First-principles data

Ti5SiSb2 in No. 140
functional: r2SCAN
magnetic moment per formula unit: 0.00 μB

La18Mn8SiSb36 in C2
functional: r2SCAN
total magnetic moment: 0.00 μB per formula unit

Li2CaC in P6/mmm
functional: r2SCAN
magnetic moment: 0.00 μB/formula unit

BaAuGaO4 in No. 52
functional: r2SCAN
magnetic moment: 0.00 μB/formula unit